DFT results

| formula | symmetry | method | remark | result |
|---|---|---|---|---|
| AgRhF4 | P21/c, monoclinic | r2SCAN | - | density-of-states mass of conduction electrons 4.4 m_0; conduction band effective density of states N_c at 300 K 2.3e+20 cm^-3; CB1–CB2 separation 0.69 eV; m_h* 2.4 m_0; hole density-of-states effective mass 2.8 m_0; effective density of states in the valence band at 300 K 1.2e+20 cm^-3 |
| VHfSe3Te | Pm | PBEsol+DMFT | - | long-time d-shell moment in the paramagnet (maximum over sites) 1.347 μ_B; largest equal-time local magnetic moment of any d shell 2.155 μ_B; mass enhancement factor 2.319 |
| Re3Hf deposited on a-ZrO2 | - | r2SCAN | a learned potential made the glass | work function Φ of the detached electrode 3.810 eV; rigid work of separation 3.509 J/m^2 |
| Sc2ZrN2 | R-3m, rhombohedral | r2SCAN | - | shear elastic modulus 61.9 GPa; Young's modulus (Y) 162 GPa; Poisson's coefficient ν 0.30; mass per unit volume 4.80 g/cm3; bulk modulus (K) 136 GPa; Ranganathan–Ostoja-Starzewski anisotropy index 4.8 |